Calculated properties

According to DFT (LDA), a neutral native O interstitial (O(i)) in scheelite-type BaWO4 (24-atom cell, from the pure elements) (remark: doubtful: it includes the strain energy of another functional's geometry) has a formation energy of 0.28 eV.

At the DFT-HSE06 level, a neutral Ru-on-Ta antisite in TaRuPtPd in Pmmm (32-atom cell, from the pure elements) (remark: doubtful: it includes the strain energy of another functional's geometry) shows a formation energy of 4.23 eV.

At the DFT-r2SCAN level, a neutral Ti vacancy in Mg4TiN4 in P-1 (Ti-rich) shows a formation energy of 9.77 eV.

According to DFT-r2SCAN, a neutral missing Mo atom (VMo) in hexagonal MoNiP in P-62m (Mo-rich) has a formation energy of 0.33 eV.

At the DFT-PBEsol level, a neutral missing P atom (VP) (next to 4 In) in triclinic In4GaP2Sb3 in P1 (30-atom cell, from the pure elements) shows a formation energy of 2.06 eV.

According to SevenNet-0+D3(BJ) (machine-learned potential), a neutral missing Bi atom (VBi) (site 1 of 2) in rhombohedral CaBi2ZrO6 in R3 (30-atom cell, from the pure elements) has a formation energy of 4.74 eV.

At the DFT-r2SCAN level, a neutral Mo vacancy in VRuMo2O10 in P4 (28-atom cell, from the pure elements) shows a formation energy of 8.63 eV.

According to DFT (LDA), a neutral missing Se atom (VSe) in tetragonal AgCuHgGeSe4 in I-4 (32-atom cell, from the pure elements) (remark: doubtful: it includes the strain energy of another functional's geometry) has a formation energy of 1.94 eV.

At the PET-MAD-S 1.6 (machine-learned potential) level, a neutral missing Te atom (VTe) (site 2 of 2) in trigonal Pt3SeS3Te2 in P3m1 (36-atom cell, from the pure elements) (remark: doubtful: it includes the strain energy of another functional's geometry) shows a formation energy of 1.72 eV.

At the DFT-r2SCAN level, a neutral missing Cu atom (VCu) in hexagonal Pt9Cu3B5 in P-62m (Cu-rich) shows a formation energy of 0.46 eV.

According to MACE-MPA-0 (machine-learned potential), a neutral missing Al atom (VAl) (next to 5 Ni and 3 Ru) in trigonal RuNi2Al3 in P-3m1 (36-atom cell, from the pure elements) has a formation energy of 2.71 eV.

At the DFT (LDA) level, a neutral missing Zn atom (VZn) in monoclinic ZnIn2GeO6 in C2/m (40-atom cell, from the pure elements) (remark: doubtful: it includes the strain energy of another functional's geometry) shows a formation energy of 5.25 eV.